{"formula": "ordered W0.25Mo0.75Se2", "sg": "P-6m2", "case": "biaxially strained by -1% in the (0001) plane", "xc": "r2SCAN+D3(BJ)", "atomic volume [Å³/atom]": 20}
{"formula": "Cs2CuVCl6", "sg": "P-3m1", "xc": "r2SCAN+U+rVV10", "atomic volume [Å³/atom]": 26}